DFT results

trigonal Fe1 O8 Rb1 Se2 [P321, #150]
functional: r2SCAN+U
Curie temperature: 7.6 K
mean field temperature: 16 K
Curie Weiss temperature: 16 K
magnon bandwidth: 2.4 meV

cubic F12 Mg3 Na1 Rb4 [Im-3m, #229]
functional: DFT (r2SCAN)
Curie temperature: 36 K
mean field temperature: 50 K
Curie Weiss temperature: 46 K
magnon bandwidth: 529 meV

monoclinic Ag1 Ba1 F4 [C2/c, #15]
functional: DFT (r2SCAN)
Curie temperature: 11 K
mean field temperature: 21 K
Curie Weiss temperature: 21 K
magnon bandwidth: 22 meV
spin wave stiffness: 16 meV Å²
exchange stiffness: 0.07 pJ/m

tetragonal Cr1 In1 O6 Ta1 [P42nm, #102]
functional: r2SCAN+U
Curie temperature: 20 K
mean field temperature: 27 K
Curie Weiss temperature: 27 K
magnon bandwidth: 12 meV
spin wave stiffness: 30 meV Å²
exchange stiffness: 0.23 pJ/m

tetragonal F6 Hg2 Ir1 [P42/mnm, #136]
functional: r2SCAN+rVV10
Curie temperature: 3.1 K
mean field temperature: 4.1 K
Curie Weiss temperature: 4.1 K
magnon bandwidth: 4.5 meV
spin wave stiffness: 13 meV Å²
exchange stiffness: 0.03 pJ/m

orthorhombic Ir1 Sc2 Y1 [Pnma, #62]
functional: DFT (r2SCAN)
Curie temperature: 8.9 K
mean field temperature: 10 K
Curie Weiss temperature: 10 K
magnon bandwidth: 58 meV

orthorhombic Cl12 Mo1 Se2 [Fdd2, #43]
functional: r2SCAN+U+rVV10
Curie temperature: 0.55 K
mean field temperature: 1.7 K
Curie Weiss temperature: 1.7 K
magnon bandwidth: 1.2 meV

monoclinic Cr5 Na1 Se8 [C2/m, #12]
functional: DFT (r2SCAN)
Curie temperature: 156 K
mean field temperature: 246 K
Curie Weiss temperature: 234 K
magnon bandwidth: 69 meV

orthorhombic Ga5 Mn1 Sc6 [Immm, #71]
functional: DFT (r2SCAN)
Curie temperature: 291 K
mean field temperature: 417 K
Curie Weiss temperature: 417 K
magnon bandwidth: 159 meV

rhombohedral Al1 O12 Rb2 Te3 [R-3m, #166]
functional: DFT (r2SCAN)
Curie temperature: 67 K
mean field temperature: 109 K
Curie Weiss temperature: 109 K
magnon bandwidth: 486 meV

tetragonal Ce1 Cr1 O6 Ti1 [P42nm, #102]
functional: r2SCAN+U
Curie temperature: 41 K
mean field temperature: 52 K
Curie Weiss temperature: 52 K
magnon bandwidth: 21 meV
spin wave stiffness: 64 meV Å²
exchange stiffness: 0.49 pJ/m

monoclinic B1 O3 V1 [P21/m, #11]
functional: r2SCAN+U
Curie temperature: 30 K
mean field temperature: 46 K
Curie Weiss temperature: 46 K
magnon bandwidth: 23 meV
spin wave stiffness: 21 meV Å²
exchange stiffness: 0.36 pJ/m
experiment: B1 O3 V1 (calcite type, R-3c): Curie temperature 32.5 K

trigonal Co1 F6 Mg1 Ni1 [P-31c, #163]
functional: r2SCAN+U
Curie temperature: 34 K
mean field temperature: 48 K
Curie Weiss temperature: -46 K
magnon bandwidth: 13 meV
spin wave stiffness: 104 meV Å²
exchange stiffness: 0.42 pJ/m

triclinic Cr3 Nb2 O16 Ti3 [P1, #1]
functional: r2SCAN+U
Curie temperature: 16 K
mean field temperature: 196 K
Curie Weiss temperature: 108 K
magnon bandwidth: 88 meV

cubic Cd1 Cr4 Mn1 S8 [F-43m, #216]
functional: DFT (r2SCAN)
Curie temperature: 97 K
mean field temperature: 205 K
Curie Weiss temperature: 100 K
magnon bandwidth: 57 meV
spin wave stiffness: 73 meV Å²
exchange stiffness: 0.77 pJ/m

orthorhombic F5 Mn1 [Pnma, #62]
functional: r2SCAN+U+rVV10
Curie temperature: 38 K
mean field temperature: 52 K
Curie Weiss temperature: 52 K
magnon bandwidth: 26 meV
spin wave stiffness: 42 meV Å²
exchange stiffness: 0.44 pJ/m

Ti2VO4 [Fdd2]
functional: r2SCAN+U
Curie temperature: 382 K
mean field temperature: 736 K
Curie Weiss temperature: -720 K
magnon bandwidth: 292 meV
spin wave stiffness: 769 meV Å²
exchange stiffness: 4.1 pJ/m

hexagonal Cl6 Cr1 Cs2 [P63mc, #186]
functional: r2SCAN+U+rVV10
Curie temperature: 9.3 K
mean field temperature: 12 K
Curie Weiss temperature: 12 K
magnon bandwidth: 4.4 meV
spin wave stiffness: 25 meV Å²
exchange stiffness: 0.08 pJ/m

monoclinic Cr1 F8 In2 [C2/m, #12]
functional: r2SCAN+U
Curie temperature: 5.9 K
mean field temperature: 7.7 K
Curie Weiss temperature: 7.7 K
magnon bandwidth: 1.9 meV
spin wave stiffness: 5.5 meV Å²
exchange stiffness: 0.06 pJ/m

monoclinic Mn1 O6 Pt1 Sb1 [C2/c, #15]
functional: r2SCAN+U
Curie temperature: 81 K
mean field temperature: 100 K
Curie Weiss temperature: 100 K
magnon bandwidth: 23 meV
spin wave stiffness: 74 meV Å²
exchange stiffness: 1.2 pJ/m

tetragonal Ba1 F11 Pd2 [I4/mcm, #140]
functional: DFT (r2SCAN)
Curie temperature: 47 K
mean field temperature: 92 K
Curie Weiss temperature: 92 K
magnon bandwidth: 148 meV

cubic Ca1 Fe3 O12 Ti4 [Im-3, #204]
functional: r2SCAN+U
Curie temperature: 4.3 K
mean field temperature: 6.0 K
Curie Weiss temperature: 6.0 K
magnon bandwidth: 1.8 meV
spin wave stiffness: 2.6 meV Å²
exchange stiffness: 0.06 pJ/m

4H hexagonal perovskite BaCrO3
functional: DFT (r2SCAN)
Curie temperature: 189 K
mean field temperature: 486 K
Curie Weiss temperature: 486 K
magnon bandwidth: 362 meV

cubic Ba1 Ni1 Sr3 [Pm-3m, #221]
functional: DFT (r2SCAN)
Curie temperature: 102 K
mean field temperature: 121 K
Curie Weiss temperature: 121 K
magnon bandwidth: 211 meV